Calculated properties

* Tm2O2S(0001) with a Sb2Te3(0001) overlayer: r2SCAN+rVV10 ideal work of separation 0.322 J/m2, shortest film–substrate distance 3.29 Å, interface dipole -0.0166 eV
* ZnGa2S4(100) with a Ti2AlC(0001) overlayer: r2SCAN+rVV10 (remark: this method failed a lab check: work of separation) ideal work of separation 2.77 J/m2
* hexagonal MoTe2(0001) with a PtS2(0001) overlayer, fit 2: r2SCAN+rVV10 ideal work of separation 0.299 J/m2, shortest film–substrate distance 3.55 Å, interface dipole 0.284 eV
* Si(111) with a ZnO(0001)A overlayer, fit 2: r2SCAN+rVV10 ideal work of separation 2.52 J/m2, shortest film–substrate distance 1.62 Å, interface dipole 0.847 eV
* I-4 Ni3P(100) on P42/mnm TiO2(100), fit 2: r2SCAN+rVV10 (remark: this method failed a lab check: work of separation) ideal work of separation 1.12 J/m2
* In(001) with a NdSe(100) overlayer: r2SCAN+rVV10 ideal work of separation 1.15 J/m2, shortest film–substrate distance 3.29 Å, work function of NdSe minus that of In -1.57 eV
* AgGaS2(110) with an Ir2Si(001) overlayer: r2SCAN+rVV10 (remark: this method failed a lab check: work of separation) ideal work of separation 1.62 J/m2
* RuSi(110) with a Ga2AsP(100) [zincblende (110)] overlayer: r2SCAN+rVV10 ideal work of separation 1.93 J/m2, shortest film–substrate distance 2.28 Å, interface dipole -0.85 eV